[r²SCAN] TiCo2PtAl2 intermetallic (space group Amm2, orthorhombic): calculated band gap = 0.00 eV
[HSE] BaAg2GeS3Se (space group P21), -3% biaxial strain in the (100) plane: calculated band gap = 1.61 eV
[HSE] CaAsI (space group P21/m, monoclinic): calculated band gap = 0.00 eV
[DFT-LDA] Ti3Co2Cu intermetallic (space group P-3m1, trigonal): calculated band gap = 0.00 eV
[r²SCAN] BaIn3 intermetallic (space group P63/mmc, hexagonal): calculated band gap = 0.00 eV
[HSE] C10H8N2O6V2Zn (space group P-1): calculated band gap = 3.47 eV
[HSE] TlRbGeOS2 (space group C2/m, monoclinic): calculated band gap = 3.30 eV
[HISS] NbTa2CN2 (space group Pm, monoclinic): calculated band gap = 0.00 eV
[r²SCAN+rVV10] RbGdCdSe3 (space group Cmcm): calculated band gap = 2.53 eV
[evGW@r²SCAN] ScKTe2 (scandium potassium telluride) (space group P-3m1, trigonal): calculated band gap = 2.80 eV
[HSE] Tl2PbHgCl6 (space group R3): calculated band gap = 2.76 eV
[r²SCAN+rVV10] ScAlP2 (space group P4/nmm): calculated band gap = 0.00 eV
[GW (G0W0 from PBEsol)] HgAg2SiS4 (space group Pmn21, orthorhombic), -4.5% biaxial strain parallel to (001): calculated band gap = 1.28 eV
[r²SCAN+U] Tl2TiO3 (thallium titanium oxide) (space group C2/c, monoclinic): calculated band gap = 2.19 eV
[an optimally tuned hybrid with spin-orbit coupling] zinc-blende cadmium sulfide (space group F-43m, cubic): calculated band gap = 2.63 eV; vs measured: band gap 2.42 eV (sphalerite, 298 K)
[DFT-LDA] Ti4NiZn intermetallic (space group P4/mmm, tetragonal), (110) surface plane, slab thickness = 4.2 Å: calculated band gap = 0.00 eV
[HSE] BaCaCdSb2 (barium calcium cadmium antimonide) (space group Cmc21, orthorhombic): calculated band gap = 0.76 eV
[BEEF-vdW] NbZrSnSe6 (niobium zirconium tin selenide) (space group R3, rhombohedral): calculated band gap = 0.00 eV
[HSE] MnSeI (space group Pmmn, orthorhombic): calculated band gap = 0.00 eV
[r²SCAN+rVV10] C12H10Cl2Cu2N2 (space group P21/c, monoclinic): calculated band gap = 0.83 eV
[PBE0-1/3] Na5LiSb2 (sodium lithium antimonide) (space group P4/mmm, tetragonal): calculated band gap = 2.00 eV
[M06-SX] Pd6InSb (palladium indium antimonide) (space group P-6m2, hexagonal): calculated band gap = 0.00 eV
[r²SCAN] Co4Ga3Ge (cobalt gallium germanide) (space group P4/mmm, tetragonal), +1% uniaxial deformation along [110]: calculated band gap = 0.00 eV
[evGW0@r²SCAN] aluminum nitride (AlN) (space group F-43m, cubic): calculated band gap = 4.91 eV; vs measured: band gap 5.34 eV (zincblende)